According to DFT-r2SCAN, Au₄Ga₃PdSr₂ (No. 115) has a plasma frequency of 5.11 eV, a rms Fermi velocity of 7.45 ×10⁵ m/s, a resistivity times mean free path of 14.4 ×10⁻¹⁶ Ω m², a lowest plasma frequency of 4.10 eV, a highest plasma frequency of 5.54 eV and a resistivity times mean free path along best axis of 12.1 ×10⁻¹⁶ Ω m². At the DFT-r2SCAN level, Ag₃AlZn₂ (No. 65) shows a nearest neighbours (Ag–Zn) of 2.72 Å and a nearest neighbours (Ag–Al) of 2.74 Å. At the r2SCAN+rVV10 level, Br₁₂Ca₃Cs₄Na (No. 229) shows a formation energy of -2.03 eV/atom. According to r2SCAN+rVV10, 2H-niobium(IV) selenide (No. 194) has an absorption of a small sphere in water (400 to 700 nm) of 6.7 μm²/μm³ and an absorption of a small sphere in water (700 to 1350 nm) of 2.9 μm²/μm³. According to r2SCAN+U, BaLa₃O₁₂Ti₄ (No. 1) has an other spins edge below the valence band top of 0.07 eV and an other spins edge above the conduction band bottom of 0.00 eV. At the DFT-r2SCAN level, S substituting for O (S_O) in melt-quenched amorphous Al₂HfO₅ (averaged over sites, EF = E_VBM, chemical potentials from orthorhombic S₈ and molecular O₂) (remark: the same calculation in HSE06 failed its lab check; a learned potential made the glass) shows a formation energy (charge +2) of 1.70 eV, a formation energy (charge +1) of 3.21 eV, a formation energy (charge 0) of 4.01 eV and a formation energy (charge -1) of 8.46 eV. According to DFT-r2SCAN, Nb₇S₁₄Ti₂ (No. 63) has a density of 4.71 g/cm³, an energy above competing phases of 3 meV/atom, a cohesive energy of 5.60 eV/atom and a states at Fermi level of 0.30 per eV per atom. According to r2SCAN+rVV10, ordered Hf₀.₅Ti₀.₅S₂ (No. 12) (calculated at 300 K) has a lattice thermal conductivity (a) of 1.9 W/(m K), a lattice thermal conductivity (b) of 6.0 W/(m K) and a lattice thermal conductivity (c) of 3.6 W/(m K). According to r2SCAN+rVV10, GeMnSr (No. 129) has a gap slope with pressure of -40.8 meV/GPa, a calculated gap slope with log volume of 1.98 eV, a calculated least direct gap slope with log volume of 1.89 eV, a log moment slope with log volume of 0.25 and a hydrostatic bulk modulus of 48.5 GPa. According to MACE-MPA-0 (machine-learned potential), Pb3Sc4O9 (R-3) has a shear modulus (Hill average) of 55.72 GPa, a Young's modulus (Hill average) of 145.3 GPa, an elastic constant C11 of 210.4 GPa, an elastic constant C12 of 95.42 GPa, an elastic constant C13 of 62.11 GPa and an elastic constant C33 of 249.9 GPa. At the DFT-r2SCAN level, HfNi2Cu (I4/mmm) shows a states at the Fermi level of 0.39 per eV per atom. At the DFT-HSE06 level, the (100) surface of K3H2F (Immm) (3.9 Å film) shows a surface electron affinity of 0.56 eV. According to WC, Ag₄Sc₅Si (No. 123) (remark: doubtful: the average over energy may be far from the value at the Fermi level itself, and can even change the other way) has a density of states within about 0.2 eV of the Fermi level of 0.911 states/eV per atom. According to r2SCAN+SOC, silver indium ditelluride (No. 33) (remark: The undoped crystal's own electrons and holes change the coefficient by 10 μV/K or more up to 10¹⁸ per cm³ at 600 K and up to 10¹⁹ at 900 K, and the second set's often at heavier doping and lower temperature too. Those values, of which some even have their sign reversed, hang on the gap, and on giving electrons and holes the same relaxation time. r2SCAN usually makes a gap too narrow. HSE06 gives these bands a gap of 0.85 eV) has a undoped conductivity over relaxation time (a, 300 K) of 8e-05 ×10¹⁸ per Ω m s, a undoped conductivity over relaxation time (a, 600 K) of 0.024 ×10¹⁸ per Ω m s, a undoped conductivity over relaxation time (a, 900 K) of 0.20 ×10¹⁸ per Ω m s, a undoped conductivity over relaxation time (b, 300 K) of 7.1e-05 ×10¹⁸ per Ω m s, a undoped conductivity over relaxation time (b, 600 K) of 0.023 ×10¹⁸ per Ω m s and a undoped conductivity over relaxation time (b, 900 K) of 0.19 ×10¹⁸ per Ω m s. According to MACE-MPA-0 (machine-learned potential), Cd₇Se₂Te₅ (No. 12) has a volume of 27.6 Å³/atom. According to DFT-r2SCAN, CdO₈PbSe₂ (No. 148) has a mean Bader basin volume (Pb) of 21.2 Å³, a mean Bader basin volume (Cd) of 14.3 Å³, a mean Bader basin volume (Se) of 8.1 Å³ and a mean Bader basin volume (O) of 14.3 Å³.